According to DFT-PBEsol, tetragonal ScTaO4 (scandium tantalate) (I4_1md) has a unit cell volume (24 atoms) of 282.5 Å³.